Calculated properties

crystal	space group	system	method	lowest optical phonon at the zone centre (negative if imaginary) [cm⁻¹]
cubic HgNi	Pm-3m	(001) in-plane biaxial strain of -1.5%	GGA-PBEsol	182.3